{"compound": "tetragonal ordered Hf0.5Ti1.5Ru", "space_group": "P4/mmm, tetragonal", "system": "99Ru Mössbauer spectrum", "method": "r2SCAN meta-GGA", "isomer shift against Ru metal (Ru) [mm/s]": 0.03, "quadrupole coupling (Ru) [mm/s]": -0.01}
{"compound": "monoclinic lanthanum nickel arsenide (La5Ni2As)", "space_group": "C2/c, monoclinic", "method": "r2SCAN meta-GGA", "formation energy [eV per atom]": -0.58}
{"compound": "orthorhombic manganese zirconium tungsten oxide (Mn2ZrWO8)", "space_group": "Cmmm, orthorhombic", "system": "(010) surface plane, 10.5 Å thick film", "method": "HSEsol", "remark": "not the ground state", "computed band gap [eV]": 2.36}
{"compound": "orthorhombic Y2NiIr2 intermetallic", "space_group": "Immm, orthorhombic", "system": "193Ir Mössbauer spectrum", "method": "r2SCAN meta-GGA", "isomer shift against Ir metal (Ir) [mm/s]": 1.83}